DFT results

ScHfCu2Al4 [Amm2, No. 38] was studied in DFT (r2SCAN), where its E above hull equals 45 meV atom⁻¹, its cohesive energy equals 4.49 eV atom⁻¹, its DOS at EF equals 0.49 per eV per atom, its band-structure Sommerfeld coefficient γ_band equals 9.20 mJ/(mol K²), its theoretical density equals 5.93 g/cm3 and its ΔHf (incl. SOC) equals -0.422 eV atom⁻¹.
Ta5Rh2 [I4/mmm] was studied in PBEsol+DMFT, where its γel equals 17.199 mJ/(mol K²).